DFT results

RPBE predicts that the (001) surface of Lu6Y6Ni2CuGa3Ge6 (P21/m) (remark: on (001), next to Cu, Lu and Y) has a RPBE energy of N₂ fragments coadsorbed on neighboring sites of -1.76 eV.